Simulation summary

monolayer WS2 on TaN(100) / r²SCAN+rVV10 / equilibrium interlayer distance d_eq: 2.71 Å / work function Φ of the contact: 3.13 eV / ΔE_vac on adding the sheet: 1.08 eV